Crystal & Method & Remark & Total thermal conductivity at 300 K [W/(m K)] & Electronic thermal conductivity at 300 K [W/(m K)] & Vibrational thermal conductivity at 300 K [W/(m K)] \\
\hline
TiZr metallic glass & r²SCAN & a learned potential made the glass; this method failed its lab check & 5.20 & 4.54 & 0.66 \\
molybdenum-tantalum-silicon metallic glass (52 at.% Mo, 26 at.% Ta and 22 at.% Si) & r²SCAN & a learned potential made the glass; this method failed its lab check & 5.20 & 4.66 & 0.54 \\